DFT results

rhombohedral TlScGa2Br6 (R3, #146) / r2SCAN+rVV10 / density of states effective mass for electrons: 5.4 m_0 / effective density of states for electrons at T = 300 K: 3.1e+20 cm⁻³ / energy difference between the first and second conduction bands: 0.02 eV / hole effective mass: 1.0 m_0 / density of states effective mass of holes: 1.0 m_0 / effective valence band density of states (300 K): 2.5e+19 cm⁻³
Y4Ag3Zn (Pmm2) / DFT-r2SCAN / volume: 24 Å³/atom
tetragonal Sr2MgGe2O7 (P-421m, #113), O 1s core-level photoemission, reference: IrO2, in space group 136 / DFT-r2SCAN / core-level-to-VBM binding energy difference: 528.17 eV / core-level shift: -1.83 eV / initial-state core-level shift: -4.06 eV / final-state contribution to the core-level shift: 2.22 eV
hexagonal HfZrSi (P-62m, #189) / DFT-r2SCAN (remark: metallic, and in good metals electrons carry most of the heat) / K/G: 1.58 / longitudinal acoustic velocity: 5.48 km s⁻¹ / speed of sound (transverse waves): 3.21 km s⁻¹ / average sound velocity: 3.56 km s⁻¹ / Debye temperature: 395 K / amorphous limit of the lattice thermal conductivity: 0.92 W/m-K
tetragonal ordered BeSn0.5Ge0.5As2 (I-4, #82), electrons in the conduction band / r2SCAN + spin-orbit coupling (remark: The undoped crystal's own electrons and holes change the coefficient by 10 μV/K or more up to 10¹⁸ per cm³ at 900 K, and the second set's often at heavier doping and lower temperature too. Those values hang on the gap, and on giving electrons and holes the same relaxation time. r2SCAN usually makes a gap too narrow. HSE06 gives these bands a gap of 1.19 eV) / maximum power factor divided by relaxation time at 600 K with a Seebeck coefficient magnitude of at least 100 μV/K: 31 ×10¹⁰ W/(m K² s)
orthorhombic Sc2NaAgTe4 (Ima2, #46) / PET-MAD-S 1.6 (machine-learned potential) / lowest zone-center optical phonon frequency (negative if imaginary): 30.28 cm-1
rhombohedral Sc4PdNi2Cu (R-3m, #166), -0.5% biaxial strain in the (10-10) plane / DFT-PBEsol / lowest zone-center optical phonon frequency (negative if imaginary): 72.61 cm-1
L10 VPt, -2% biaxial strain in the (001) plane / WC / lowest zone-center optical phonon frequency (negative if imaginary): 170.6 cm-1
tetragonal FePdAu2 (P4/mmm, #123) / DFT-r2SCAN / total magnetic moment per atom: 0.8 μB/atom
tetragonal Y2CoAuC (P4/mmm, #123) / DFT-r2SCAN / average volume of yttrium atoms by Bader partitioning: 14.9 Å3 / average volume of cobalt atoms by Bader partitioning: 16.5 Å3 / average volume of gold atoms by Bader partitioning: 30.8 Å3 / average volume of carbon atoms by Bader partitioning: 13.8 Å3
tetragonal Rh2PtIn (I4/mmm, #139) / DFT-r2SCAN / average Bader charge of Rh: -0.18 e / average Bader charge of Pt: -0.51 e / average Bader charge of In: 0.88 e
monoclinic Fe3W4N8 (C2/m, #12) / DFT-r2SCAN / average Bader charge of Fe: 1.37 e / average Bader charge of W: 1.90 e / average Bader charge of N: -1.46 e